Calculated properties

Q: What does r2SCAN give for SrRuIrGa2 (space group I-4m2)?
A: The cell volume V (10 atoms) is 191.8 Å³.

Q: What does PBEsol give for Ra3Sr3S2O4 (space group P-1)?
A: The conventional cell volume (Z = 1) is 284.2 Å³.

Q: What does r2SCAN+D3(BJ) give for BiNO2F6 (space group Cmmm)?
A: The volume of the unit cell is 279.6 Å³, the number of atoms in the cell is 20 and the volume per atom is 13.98 Å³.

Q: What does r2SCAN give for Fe2MnGa (space group F-43m)?
A: The cell volume V (16 atoms) is 200.8 Å³.